ScIn2AlN4 (Cmmm) by DFT-LDA → cell volume V (16 atoms) 175.1 Å³, volume per atom 10.94 Å³
K2CuPdCl5 (P4/mmm) by r2SCAN meta-GGA → unit cell volume 222.1 Å³, number of atoms in the cell 9
NaGdGe2O6 (C2/c) by r2SCAN meta-GGA → volume of the conventional unit cell 557.6 Å³, number of formula units Z 4
MnReBr6 (P-31m) by r2SCAN+U → cell volume V 256.1 Å³, number of atoms in the cell 8
ZrSn3S6Te2 (P3m1) by rev-vdW-DF2 → unit cell volume (Z = 1) 298.7 Å³, volume per atom 24.89 Å³
RuCo6 (C2/m) by MACE-MPA-0 (machine-learned potential) → volume of the conventional unit cell (14 atoms) 160.0 Å³
Rb2PdF3Br (Amm2) by r2SCAN meta-GGA → unit cell volume 316.0 Å³, number of atoms in the cell 14
ZnTaO3F (P21) by r2SCAN+rVV10 → unit-cell volume 139.2 Å³, number of formula units Z 2, volume per atom 11.60 Å³
Sr2ZrTiO6 (P4/mmm) by DFT (PBEsol) → unit cell volume (10 atoms) 130.0 Å³, volume per atom 13.00 Å³
Ba3MoN4 (Pbca) by r2SCAN meta-GGA → cell volume (64 atoms) 1377 Å³, volume per atom 21.52 Å³
VSi3 (Pm-3n) by DFT (PBEsol) → cell volume (8 atoms) 105.8 Å³
Na3Sc2O4F (R-3m) by r2SCAN meta-GGA → unit cell volume (hexagonal axes, Z = 3) 350.7 Å³
kagome Fe3Sn2 (R-3m) by AM05 → unit cell volume (hexagonal axes) 461.1 Å³, number of atoms in the cell 30
LaZn2GaGe (Imm2) by DFT (PBEsol) → conventional cell volume 190.5 Å³, number of atoms in the cell 10
α-PbO2-type SnO2 by PET-OMAD-S (machine-learned potential) → volume of the unit cell 143.1 Å³, number of formula units Z 4, volume per atom 11.92 Å³
PbS (P63/mmc) by DFT (PBEsol) → unit cell volume 104.1 Å³, number of atoms in the cell 4, volume per atom 26.02 Å³
Mo3RuCN (Imm2) by DFT (PBEsol) → cell volume (12 atoms) 141.4 Å³
Li3Cr3V2S8 (P-3m1) by r2SCAN meta-GGA → conventional cell volume 248.3 Å³, number of atoms in the cell 16
Sc3AlO2 (P63/mmc) by DFT (PBEsol) → volume of the unit cell 165.1 Å³, number of formula units Z 2
Cd2LaNi (Cmcm) by DFT (PBEsol) → cell volume V 334.1 Å³, number of formula units Z 4, volume per atom 20.88 Å³
MgZrInAl (Pmmm) by r2SCAN meta-GGA → volume of the conventional unit cell 79.36 Å³, number of atoms in the cell 4, volume per atom 19.84 Å³
TiTaWSi6 (P2) by PET-OMat-S (machine-learned potential) → volume of the unit cell (Z = 1) 127.1 Å³, volume per atom 14.12 Å³
CoNiAl2 (P2/m) by MEAM (force field) → cell volume V 142.3 Å³, number of formula units Z 3
Ti2Ta2Zn (Fmmm) by r2SCAN+SOC → cell volume V (Z = 4) 338.0 Å³
Na2Tl5 (P4/mbm) by r2SCAN meta-GGA → unit cell volume 401.2 Å³, number of formula units Z 2
MnB3 (C2/m) by MACE-MPA-0 (machine-learned potential) → unit cell volume (16 atoms) 114.7 Å³
TiNi6Al (Fm-3m) by r2SCAN meta-GGA → unit cell volume 356.8 Å³, number of formula units Z 4
Sr2SnS4 (P21/m) by DFT-LDA → volume of the conventional unit cell (Z = 2) 353.8 Å³
RbCaH3 (Pm-3m) by SCAN → cell volume 92.06 Å³, number of formula units Z 1
GeSe2 (P3221) by MACE-MPA-0 (machine-learned potential) → unit cell volume (Z = 3) 247.0 Å³
GeSc2Te4 (R-3m) by rVV10 → unit-cell volume (hexagonal axes, Z = 3) 632.5 Å³
ZnHg3Te4 (Cm) by DFT (PBEsol) → unit cell volume (16 atoms) 527.4 Å³